Simulation summary

| formula | space group | method | result |
|---|---|---|---|
| Au3CaGa4 | P4/mmm | DFT-r2SCAN | energy above hull 9 meV/atom; cohesive energy 3.42 eV/atom; states at Fermi level 0.34 per eV per atom; unenhanced Sommerfeld coefficient 6.32 mJ/(mol K²); density 9.48 g/cm³; formation energy with spin-orbit coupling -0.478 eV/atom |
| Nb5Pd | Cmmm | DFT-r2SCAN | energy above hull 35 meV/atom; cohesive energy 6.14 eV/atom; states at Fermi level 0.79 per eV per atom; unenhanced Sommerfeld coefficient 11.10 mJ/(mol K²); density 9.07 g/cm³ |